{"formula": "ZrSnSeS3", "sg": "No. 31", "xc": "r²SCAN+rVV10", "bulk/shear modulus ratio": 1.72, "longitudinal sound velocity [km s⁻¹]": 3.67, "speed of sound (transverse waves) [km s⁻¹]": 2.10, "v_m [km s⁻¹]": 2.34, "Debye temperature T_D [K]": 241, "κ_ph,min [W/(m K)]": 0.53}
{"formula": "zirconium(IV) selenide (ZrSe2)", "sg": "No. 187", "case": "freestanding sheet, 5 layers", "xc": "LDA", "DOS within ~0.2 eV of E_F [states/eV per atom]": 0.357}
{"formula": "LiAg3Mn2O6", "sg": "No. 12", "xc": "r²SCAN+U", "antiferromagnetic-to-paramagnetic transition temperature [K]": 72, "mean-field transition temperature T_MF [K]": 93, "Curie-Weiss temperature θ_CW [K]": 62, "energy width of the spin-wave spectrum [meV]": 21, "maximum magnon velocity v_max [km s⁻¹]": 2.7}
{"formula": "Ba2PrSbO6", "sg": "No. 148", "case": "holes", "xc": "r²SCAN + SOC", "S (600 K, doping 1e+18 cm⁻³) [μV/K]": 844, "S (600 K, doping 1e+19 cm⁻³) [μV/K]": 645, "S (600 K, doping 1e+20 cm⁻³) [μV/K]": 447, "S (600 K, doping 1e+21 cm⁻³) [μV/K]": 249}
{"formula": "titanium(IV) oxide-II", "sg": "No. 60", "case": "V_{Ti} center", "xc": "r²SCAN with HSE06 band edges", "(+2/+1) defect level above the top of the valence band [eV]": 0.54, "(+2/+1) defect level below the bottom of the conduction band [eV]": 3.66, "(+1/-4) defect level above the top of the valence band [eV]": 1.44, "(+1/-4) defect level below the bottom of the conduction band [eV]": 2.76}
{"formula": "CrNi5Al6", "sg": "Cmmm", "xc": "r²SCAN", "mean Bader atomic volume of chromium [Å³]": 14.6, "mean Bader atomic volume of nickel [Å³]": 18.3, "mean Bader atomic volume of aluminum [Å³]": 6.7}
{"formula": "Na2VCl4", "sg": "Cmmm", "xc": "HSE06", "theoretical minimum direct band gap [eV]": 4.50}
{"formula": "Y6Ni2Ag", "sg": "Immm", "xc": "r²SCAN", "DOS(E_F) [per eV per atom]": 1.06}
{"formula": "Zr0.5V0.5N", "sg": "No. 225", "case": "randomly substituted solid solution", "xc": "r²SCAN", "cell volume per atom [Å3/atom]": 11}
{"formula": "C14H11NO3S", "sg": "No. 2", "xc": "r²SCAN+rVV10", "energy offset between the first and second valence bands [eV]": 0.32}
{"formula": "Cs2RbAgF6", "sg": "Fm-3m", "xc": "HSE06", "theoretical band gap E_g [eV]": 3.1}
{"formula": "NiRu3Ga4", "sg": "No. 47", "xc": "r²SCAN", "DOS(E_F) [per eV per atom]": 0.34}